1. antiperovskite InTi₃N: r²SCAN unit-cell volume (Z = 1) 73.80 Å³, volume per atom 14.76 Å³
2. monoclinic dibismuth tetroxide (BiO₂) (space group P2/c, #13): r²SCAN+D4 unit-cell volume 172.6 Å³, number of atoms in the cell 12
3. L12 Ni₃Ge: MS2 unit-cell volume 43.59 Å³, number of atoms in the cell 4
4. cubic RuMoWV (space group F4̄3m, #216): r²SCAN unit-cell volume (Z = 4) 233.9 Å³